Computed values

## ZnMg3Te4 (space group Pmn2_1)
r2SCAN+rVV10 results
magnetic moment: 0.00 μB/formula unit

## Zr3Ru (space group P4/mmm)
PBE results
total spin moment: 0.00 μB/formula unit